DFT results

| compound | symmetry | functional | result |
|---|---|---|---|
| Ti5Ta2N8 | P-1, #2 | GGA-PBEsol | unit cell volume 150.6 Å³; number of atoms in the cell 15 |
| Cd2GaBiO6 | R3 | HSE06 hybrid DFT | unit cell volume (hexagonal axes, Z = 3) 366.0 Å³ |
| Be4IrO7 | F-43m | r2SCAN meta-GGA | unit cell volume 433.9 Å³; number of formula units Z 4 |
| BaFe2Al9 | P6/mmm | r2SCAN meta-GGA | unit cell volume (12 atoms) 217.1 Å³ |
| Li2CoOS | P4/mmm, #123 | r2SCAN meta-GGA | unit cell volume (Z = 1) 56.00 Å³ |
| O1-NiO2 | P-3m1 | r2SCAN+D3(BJ) | unit cell volume 29.26 Å³; number of formula units Z 1 |
| BiSe2Br4 | P-1, #2 | r2SCAN+rVV10 | unit cell volume 468.3 Å³; number of formula units Z 2; volume per atom 33.45 Å³ |
| EuHgPb | P63mc | HISS | unit cell volume 177.1 Å³; number of atoms in the cell 6; volume per atom 29.52 Å³ |
| Mg3MnScN4 | P2/m, #10 | r2SCAN meta-GGA | unit cell volume 644.8 Å³; number of formula units Z 6 |
| Sr2SnPbO6 | Fm-3m, #225 | LAK | unit cell volume 582.0 Å³; number of formula units Z 4 |
| zinc indium selenide (ZnIn2Se4) | Cm, #8 | MACE-MPA-0+D3(BJ) (machine-learned potential) | unit cell volume 374.0 Å³; number of formula units Z 2 |
| NaGaSn2 | C222_1, #20 | r2SCAN meta-GGA | unit cell volume 430.4 Å³; number of formula units Z 4; volume per atom 26.90 Å³ |